| Compound | Space group | Functional | Remark | Result |
|---|---|---|---|---|
| mercury phosphide (HgP₂) | P6₃/mmc | r²SCAN+SOC | The undoped crystal's own electrons and holes change the coefficient by 10 μV/K or more up to 10¹⁹ per cm³ at 600 K and up to 10²⁰ at 900 K, and the second set's often at heavier doping and lower temperature too. Those values, of which some even have their sign reversed, hang on the gap, and on giving electrons and holes the same relaxation time. r2SCAN usually makes a gap too narrow. HSE06 gives these bands a gap of 0.27 eV | electrical conductivity per relaxation time σ/τ of the undoped material at 300 K 0.0028 ×10¹⁸ per Ω m s; electrical conductivity per relaxation time σ/τ of the undoped material at 600 K 0.29 ×10¹⁸ per Ω m s; electrical conductivity per relaxation time σ/τ of the undoped material at 900 K 2.0 ×10¹⁸ per Ω m s |
| AgC₂O₂ | P2₁/c | r²SCAN+SOC | - | intrinsic conductivity per unit relaxation time (σ/τ) along the best-conducting principal axis at T = 900 K 0.00054 ×10¹⁸ per Ω m s; undoped conductivity-to-relaxation-time ratio in the second most conductive principal direction at 900 K 0.00044 ×10¹⁸ per Ω m s; undoped electrical conductivity normalised by relaxation time τ (third principal axis, 900 K) 0.00043 ×10¹⁸ per Ω m s |
| CuCdAlTe3 | Cm | HSE06+SOC | - | electrical conductivity per relaxation time σ/τ of the undoped material at 900 K 0.00086 ×10¹⁸ per Ω m s |
| AgGa₂AsSe₂ | I-4m2 | HSE06+SOC | - | electrical conductivity per relaxation time σ/τ of the undoped material at 600 K 0.00083 ×10¹⁸ per Ω m s; electrical conductivity per relaxation time σ/τ of the undoped material at 900 K 0.027 ×10¹⁸ per Ω m s |
| In₂Te₂S | C2/m | HSE06+SOC | - | electrical conductivity per relaxation time σ/τ of the undoped material at 900 K 9.7e-05 ×10¹⁸ per Ω m s |
| Ag8Te3Se | P1 | HSE06+SOC | - | undoped electrical conductivity normalised by relaxation time τ (third principal axis, 300 K) 2.6e-05 ×10¹⁸ per Ω m s; undoped electrical conductivity normalised by relaxation time τ (third principal axis, 600 K) 0.016 ×10¹⁸ per Ω m s; undoped electrical conductivity normalised by relaxation time τ (third principal axis, 900 K) 0.17 ×10¹⁸ per Ω m s |
| Sb₃SeS₃ | P-1 | HSE06+SOC | - | intrinsic conductivity per unit relaxation time (σ/τ) along the best-conducting principal axis at T = 300 K 400 ×10¹⁸ per Ω m s; intrinsic conductivity per unit relaxation time (σ/τ) along the best-conducting principal axis at T = 600 K 400 ×10¹⁸ per Ω m s; intrinsic conductivity per unit relaxation time (σ/τ) along the best-conducting principal axis at T = 900 K 400 ×10¹⁸ per Ω m s; undoped conductivity-to-relaxation-time ratio in the second most conductive principal direction at 300 K 25 ×10¹⁸ per Ω m s; undoped conductivity-to-relaxation-time ratio in the second most conductive principal direction at 600 K 25 ×10¹⁸ per Ω m s; undoped conductivity-to-relaxation-time ratio in the second most conductive principal direction at 900 K 25 ×10¹⁸ per Ω m s |
| BaInGeF | P4/nmm | r²SCAN+SOC | The undoped crystal's own electrons and holes change the coefficient by 10 μV/K or more up to 10²⁰ per cm³ at 300 K, up to 10²¹ at 600 K and up to 10²¹ at 900 K, and the second set's often at heavier doping and lower temperature too. Those values, of which some even have their sign reversed, hang on the overlap, and on giving electrons and holes the same relaxation time. r2SCAN can close a real gap. HSE06 gives these bands no gap | electrical conductivity per relaxation time σ/τ of the undoped material at 300 K 97 ×10¹⁸ per Ω m s; electrical conductivity per relaxation time σ/τ of the undoped material at 600 K 110 ×10¹⁸ per Ω m s; electrical conductivity per relaxation time σ/τ of the undoped material at 900 K 110 ×10¹⁸ per Ω m s |
| PtSeS | P3m1 | HSE06+SOC | - | electrical conductivity per relaxation time σ/τ of the undoped material at 300 K 3.5e-05 ×10¹⁸ per Ω m s; electrical conductivity per relaxation time σ/τ of the undoped material at 600 K 0.032 ×10¹⁸ per Ω m s; electrical conductivity per relaxation time σ/τ of the undoped material at 900 K 0.43 ×10¹⁸ per Ω m s |
| NaCl-type NdSb | - | hybrid DFT (HSE06) | - | electrical conductivity per relaxation time σ/τ of the undoped material at 300 K 110 ×10¹⁸ per Ω m s; electrical conductivity per relaxation time σ/τ of the undoped material at 600 K 110 ×10¹⁸ per Ω m s; electrical conductivity per relaxation time σ/τ of the undoped material at 900 K 110 ×10¹⁸ per Ω m s |
| LuAuGe | P63mc | r²SCAN+SOC | The undoped crystal's own electrons and holes change the coefficient by 10 μV/K or more up to 10²⁰ per cm³ at 300 K, up to 10²⁰ at 600 K and up to 10²⁰ at 900 K, and the second set's often at heavier doping and lower temperature too. Those values, of which some even have their sign reversed, hang on the overlap, and on giving electrons and holes the same relaxation time. r2SCAN can close a real gap | electrical conductivity per relaxation time σ/τ of the undoped material at 300 K 31 ×10¹⁸ per Ω m s; electrical conductivity per relaxation time σ/τ of the undoped material at 600 K 35 ×10¹⁸ per Ω m s; electrical conductivity per relaxation time σ/τ of the undoped material at 900 K 41 ×10¹⁸ per Ω m s |
| barium bismuth oxide (Ba₅Bi₂O₂) | P4/mmm | r²SCAN+SOC | The undoped crystal's own electrons and holes change the coefficient by 10 μV/K or more up to 10¹⁸ per cm³ at 300 K, up to 10¹⁹ at 600 K and up to 10¹⁹ at 900 K, and the second set's often at heavier doping and lower temperature too. Those values hang on the gap, and on giving electrons and holes the same relaxation time. r2SCAN usually makes a gap too narrow. HSE06 gives these bands a gap of 0.16 eV | undoped electrical conductivity over relaxation time along the a axis at 300 K 0.31 ×10¹⁸ per Ω m s; undoped electrical conductivity over relaxation time along the a axis at 900 K 2.1 ×10¹⁸ per Ω m s; intrinsic electrical conductivity in the c direction divided by the relaxation time at 300 K 0.40 ×10¹⁸ per Ω m s; intrinsic electrical conductivity in the c direction divided by the relaxation time at 600 K 1.5 ×10¹⁸ per Ω m s; intrinsic electrical conductivity in the c direction divided by the relaxation time at 900 K 3.1 ×10¹⁸ per Ω m s |